Calculated properties

When MgAs4(100) on top of tin monoxide (001) is calculated with r²SCAN+rVV10 with HSE06 band edges, the barrier height for holes going from the film to the substrate is -0.31 eV and the barrier height for electrons going from the substrate to the film is 0.85 eV.
When monoclinic alumina(100) on top of zinc chloride (010) is calculated with r²SCAN+rVV10 with HSE06 band edges, the barrier height for holes going from the film to the substrate is -0.28 eV and the barrier height for electrons going from the substrate to the film is 0.79 eV.
When hexagonal cadmium sulfide (10-10) on top of Ba2ZnN2(001), fit 2 is calculated with r²SCAN+rVV10 with HSE06 band edges, the barrier height for holes going from the film to the substrate is -1.92 eV and the barrier height for electrons going from the substrate to the film is -0.908 eV.
We ran r²SCAN+rVV10 with HSE06 band edges on magnesium titanate (01-12) on top of hexagonal gallium nitride (11-20) and found that its barrier height for holes going from the film to the substrate is -1.84 eV and its barrier height for electrons going from the substrate to the film is 0.230 eV.
We ran r²SCAN+rVV10 with HSE06 band edges on gadolinium oxide (110) on top of magnesium oxide (100) (remark: 4f levels left out) and found that its barrier height for holes going from the film to the substrate is 0.10 eV and its barrier height for electrons going from the substrate to the film is -1.20 eV.
When P63mc ZnO(10-10) on R-3 ZnPdF6(01-12) is calculated with r²SCAN+rVV10 with HSE06 band edges, the barrier height for holes going from the film to the substrate is 2.44 eV and the barrier height for electrons going from the substrate to the film is 1.06 eV.
When Fm-3m NaCl(110) on F-43m AlSb(110), fit 2 is calculated with r²SCAN+rVV10 with HSE06 band edges, the barrier height for holes going from the film to the substrate is -4.34 eV and the barrier height for electrons going from the substrate to the film is 0.788 eV.
When P2/c ZnWO4(010) on Pmc21 ScAlN2(010) [wurtzite (10-10)], fit 2 is calculated with r²SCAN+rVV10 with HSE06 band edges, the barrier height for holes going from the film to the substrate is -2.83 eV and the barrier height for electrons going from the substrate to the film is -2.69 eV.
When lanthanum oxyorthosilicate (10-1) on top of hafnium disulfide (0001) is calculated with r²SCAN+rVV10 with HSE06 band edges, the barrier height for holes going from the film to the substrate is -0.16 eV and the barrier height for electrons going from the substrate to the film is 4.24 eV.
When AgScO2(01-12) on top of cubic zinc sulfide (110) is calculated with r²SCAN+rVV10 with HSE06 band edges, the barrier height for holes going from the film to the substrate is -0.20 eV and the barrier height for electrons going from the substrate to the film is -0.09 eV.
We ran r²SCAN+rVV10 with HSE06 band edges on Fm-3m PbF2(110) on P21/c As2Se3(010) and found that its barrier height for holes going from the film to the substrate is -1.62 eV and its barrier height for electrons going from the substrate to the film is 1.85 eV.
When zinc selenide (110) on top of lanthanum zirconate (110) is calculated with r²SCAN+rVV10 with HSE06 band edges, the barrier height for holes going from the film to the substrate is 2.09 eV and the barrier height for electrons going from the substrate to the film is -1.12 eV.